Simulation summary

formula	symmetry	theory	σ_abs/V for a small spherical nanoparticle in water at λ = 400–700 nm [μm²/μm³]	σ_abs/V for a small spherical nanoparticle in water at λ = 700–1350 nm [μm²/μm³]
Pt8DyP2	C2/m, #12	r²SCAN	16	4.6
Sn9Y2Ca	P4/mmm, #123	r²SCAN	11	2.2
Ni4IrZn3	Pmma	r²SCAN	16	3.4
Mn2VSn	Fm-3m	r²SCAN	11	3.0
Zn3Ni7Y2	P2/m, #10	r²SCAN	19	4.7
LaMg5	P6/mmm	r²SCAN	18	3.9
Pt2Y3Ge4	C2/m, #12	r²SCAN	17	6.9
AlAg2MgLa	I-4m2, #119	r²SCAN	26	5.7
Rh3Ru2Ca2B4	Fmmm, #69	r²SCAN	19	6.7
Zr2Pd3Pt3	Pmmm	r²SCAN	6.6	1.3
Zn2Mg4Ca	R-3m, #166	r²SCAN	15	3.5
Cu8Sc3	C2/m, #12	r²SCAN	18	5.6
Ga2ZnNi2	P-3m1, #164	r²SCAN	17	7.5
Ga5ZnO8	F-43m, #216	r²SCAN	6.1	29
Mg2Rh3Sn	Cmmm	r²SCAN	19	5.9
FeB2 (iron diboride)	P63/mmc, #194	r²SCAN	9.9	4.9